Calculated properties

DFT-r2SCAN gives In7Ag12Ba2 in P-6, No. 174 a unit cell volume of 471.7 Å³ and a number of formula units Z of 1. rev-vdW-DF2 gives zincblende Sn0.5Ge0.5 a unit cell volume (8 atoms) of 242.6 Å³ and a volume per atom of 30.33 Å³. SevenNet-0 (machine-learned potential) gives Sr3BaCl4Br4 in I4mm, No. 107 a unit cell volume (24 atoms) of 792.2 Å³. DFT-HSE06 gives chalcopyrite BeSnAs2 in I-42d a unit cell volume (16 atoms) of 352.7 Å³ and a volume per atom of 22.05 Å³.